DFT results

- monoclinic TiPd₂Cu₂ (space group #12): r2SCAN plasma frequency 4.35 eV, rms Fermi velocity 4.48 ×10⁵ m/s, resistivity times mean free path 12.1 ×10⁻¹⁶ Ω m², lowest plasma frequency 3.84 eV, highest plasma frequency 4.76 eV, resistivity times mean free path along best axis 9.62 ×10⁻¹⁶ Ω m²
- trigonal Cs₃Ag₂PdBr₉ (space group #164): r2SCAN+rVV10 plasma frequency 1.73 eV, rms Fermi velocity 3.70 ×10⁵ m/s, resistivity times mean free path 63.2 ×10⁻¹⁶ Ω m², lowest plasma frequency 1.72 eV, highest plasma frequency 1.75 eV, resistivity times mean free path along best axis 60.2 ×10⁻¹⁶ Ω m²
- cubic CaLaAuGa (space group #216): r2SCAN plasma frequency 4.81 eV, rms Fermi velocity 5.66 ×10⁵ m/s, resistivity times mean free path 13.4 ×10⁻¹⁶ Ω m²
- tetragonal AmNi₂GeP (space group #107): r2SCAN plasma frequency 3.26 eV, rms Fermi velocity 2.94 ×10⁵ m/s, resistivity times mean free path 14.6 ×10⁻¹⁶ Ω m², lowest plasma frequency 2.50 eV, highest plasma frequency 3.58 eV, resistivity times mean free path along best axis 12.7 ×10⁻¹⁶ Ω m²